formula; symmetry; method; result
RuCoAg2Al6; P3m1; DFT (PBEsol); cell volume V (10 atoms) 156.9 Å³
AcNb2O6; P4/mmm; r2SCAN meta-GGA; volume of the unit cell (Z = 1) 128.5 Å³
Cu2AgAl3; P4/mmm; PET-OMat-S (machine-learned potential); volume of the unit cell (Z = 1) 86.98 Å³
Ge3In2S6; R3m; r²SCAN+rVV10; "unit cell volume (hexagonal axes) 725.5 Å³; number of atoms in the cell 33"
CaSn2Se4F2; P-3m1; r2SCAN meta-GGA; "volume of the conventional unit cell 1659 Å³; number of formula units Z 8; volume per atom 23.04 Å³"
Ta2Pd3Te5; Pnma; rev-vdW-DF2; "unit cell volume 978.8 Å³; number of atoms in the cell 40"
NaRb3H4; Pmmm; DFT-LDA; "volume of the conventional unit cell 174.7 Å³; number of formula units Z 1; volume per atom 21.83 Å³"
NbCo2NiSi5; P3m1; MACE-MPA-0 (machine-learned potential); cell volume V (9 atoms) 125.1 Å³